Computed values

| Formula | Space group | System | Theory | Remark | Surface energy per unit area [J/m²] |
|---|---|---|---|---|---|
| Ba5Bi3 | P63/mcm | (10-10) surface | r2SCAN+rVV10 | may be polar | 0.6 |
| SrGeOSe$_{2}$ | P2$_{1}$2$_{1}$2$_{1}$, no. 19 | (100) facet, 7.0 Å thick film | HSE | - | 0.4 |
| barium osmium fluoride (BaOsF$_{6}$) | R$\bar{3}$, no. 148 | (11$\bar{2}$0) facet, 3.7 Å thick film | AM05 | doubtful: it includes the strain energy of another functional's geometry | 0.3 |
| lithium gold germanide (Li$_{2}$AuGe) | F$\bar{4}$3m, no. 216 | (100) facet, terminated by a half layer of LiAu over LiGe | r²SCAN | - | 1.0 |
| BaCaGe | Pnma | (201) surface | r²SCAN | - | 0.6 |
| intermetallic PdBe | P2$_{1}$3, no. 198 | (110) facet | r²SCAN | - | 1.8 |
| In$_{3}$SbSe$_{3}$ | Pm, no. 6 | (11$\bar{1}$) facet | r2SCAN+rVV10 | - | 0.4 |
| YZnAsO | P4/nmm, no. 129 | (001) facet, terminated by a half layer of Zn over As | r²SCAN | - | 1.2 |
| intermetallic Pb$_{4}$Bi$_{3}$ | P6$_{3}$/m, no. 176 | (21$\bar{3}$0) facet | r2SCAN+rVV10 | - | 0.4 |
| HfO2 | Pca21 | (111) surface | r²SCAN | - | 1.5 |
| intermetallic Ni$_{2}$TiIn | Fm$\bar{3}$m, no. 225 | (111) facet, spin polarization neglected | GGA-PBEsol | - | 2.1 |
| Fe$_{5}$SiB$_{2}$ | I4/mcm, no. 140 | (102) facet | r²SCAN | - | 2.4 |